{"formula": "Mg-Ni-Ga compound MgNiGa₅", "sg": "P4/mmm", "xc": "DFT-r2SCAN", "formation energy [eV atom⁻¹]": -0.2}
{"formula": "L21 GeRu₂V", "xc": "RPBE", "formation energy [eV atom⁻¹]": -0.3}
{"formula": "InRuNi₂C (indium ruthenium nickel carbide)", "sg": "P4/mmm", "xc": "MACE-MPA-0 (machine-learned potential)", "formation energy [eV atom⁻¹]": 0.0}
{"formula": "Hg-In-Bi compound HgIn₂Bi", "sg": "Fm3̄m", "xc": "r2SCAN+rVV10", "formation energy [eV atom⁻¹]": 0.0}
{"formula": "AuBr₄Cs₈I₃", "sg": "R3̄m", "xc": "r2SCAN+rVV10", "formation energy [eV atom⁻¹]": -1.7}
{"formula": "FrYHgSe₃ (francium yttrium mercury selenide)", "sg": "Cmcm", "xc": "r2SCAN+rVV10", "formation energy [eV atom⁻¹]": -1.4}
{"formula": "PdSi", "sg": "P4/nmm", "expt.": "PdSi (Pnma): formation enthalpy = -0.3 eV/atom", "xc": "DFT-r2SCAN", "formation energy [eV atom⁻¹]": -0.5}
{"formula": "La-Ag-Ga compound LaAg₄Ga₂", "sg": "Cmmm", "xc": "DFT-r2SCAN", "formation energy [eV atom⁻¹]": -0.3}